Simulation summary

formula, space group, theory, result
Zn2SrBaSiGe, P3m1, HSE, unit-cell volume (6 atoms) 155.7 Å³
LuLiC2O6, R-3, r2SCAN+D4, unit-cell volume (hexagonal axes) 309.1 Å³; number of atoms in the cell 30